crystal & space group & theory & result \\
\hline
FeNaS2 & Cm & r²SCAN & unit cell volume 536.2 Å³; number of atoms in the cell 24 \\
Ta3V2Ru & P4/mmm & r²SCAN & unit-cell volume (6 atoms) 93.60 Å³; volume per atom 15.60 Å³ \\
IrTmGe & Pnma & r²SCAN & unit-cell volume (12 atoms) 216.1 Å³ \\
Mo3VC2 & Pc & GGA-PBEsol & cell volume (12 atoms) 141.9 Å³ \\
CsScGeBr6 & P312 & SevenNet-0 (machine-learned potential) & conventional cell volume 368.4 Å³; number of formula units Z 1 \\
Bi3InSe2Te4 & Imm2 & r²SCAN & cell volume V 627.8 Å³; number of atoms in the cell 20 \\
vacancy-ordered double perovskite Cs2TeBr6 & Fm-3m & r2SCAN+rVV10 & unit cell volume (Z = 4) 1283 Å³ \\
H-phase AlTi2N & - & GGA-PBEsol & unit cell volume 102.9 Å³; number of formula units Z 2 \\